Within GGA-PBEsol, LiAsN2 in I-42d is found to have a unit cell volume (16 atoms) of 173.9 Å³.
Within HSEsol, Hf6TaNbAl4 in C2/m, No. 12 is found to have a unit cell volume of 448.6 Å³ and a number of formula units Z of 2.
Within GGA-PBEsol, SrRu2S6 in P-31m, No. 162 is found to have a unit cell volume (9 atoms) of 166.4 Å³.
Within HSE06+D3, silicon tetrafluoride in I-43m, No. 217 is found to have a unit cell volume (Z = 2) of 159.5 Å³.
NbSbO4 in C2/c was studied in r²SCAN, where its unit cell volume (Z = 4) equals 317.3 Å³.
zinc blende ZnSe in F-43m, No. 216 was studied in PET-OMat (a learned potential that was trained on PBE), at its own relaxed structure and not DFT's, where its unit cell volume equals 189.1 Å³ and its number of formula units Z equals 4.
Within WC, vanadium pentasulfide in I4/mmm, No. 139 is found to have a unit cell volume (14 atoms) of 399.6 Å³ and a volume per atom of 28.54 Å³.
Within MACE-MPA-0 (machine-learned potential), ordered B2CSe0.75S0.25 in C2, No. 5 is found to have a unit cell volume of 320.1 Å³ and a number of atoms in the cell of 32.
Within MACE-MPA-0 (machine-learned potential), Zr4AsO2S in P-6m2 is found to have a unit cell volume of 129.1 Å³, a number of atoms in the cell of 8 and a volume per atom of 16.14 Å³.
Within LDA, CsRbSr2P2 in P4mm, No. 99 is found to have a unit cell volume of 211.1 Å³, a number of formula units Z of 1 and a volume per atom of 35.18 Å³.
Bi3In4Te7 in R-3m, No. 166 was studied in r2SCAN+rVV10, where its unit cell volume (hexagonal axes) equals 1360 Å³, its number of atoms in the cell equals 42 and its volume per atom equals 32.38 Å³.
Within r²SCAN, Np3As4 in I-43d, No. 220 is found to have a unit cell volume (28 atoms) of 652.4 Å³.
ThFe4Co in P-6m2, No. 187 was studied in r²SCAN, where its unit cell volume equals 90.90 Å³ and its number of formula units Z equals 1.
CaAsP2 in P-1, No. 2 was studied in OFR2, where its unit cell volume (Z = 2) equals 168.4 Å³.
Within r2SCAN+rVV10, MoSi2-type Zr2Pd is found to have a unit cell volume (6 atoms) of 118.9 Å³.
Sr6As2PAt3 in C2/m, No. 12 was studied in HSE, where its unit cell volume equals 887.1 Å³ and its number of atoms in the cell equals 24.